compound	space group	method	calculated minimum direct band gap [eV]	calculated band gap with SOC [eV]
Ge7Si25	P1	HSE06 hybrid DFT	1.19	1.05
CoScO3	Pnma	HSE06 hybrid DFT	3.40	3.36